Computed values

Within WC, HfMn2Sb2 [I4/mmm] (remark: another spin order may be lower) is found to have a magnetic moment of 6.25 μB per formula unit.

cubic CoPb [Pm-3m] was studied in WC (remark: another spin order may be lower), where its net moment equals 0.93 μB/formula unit.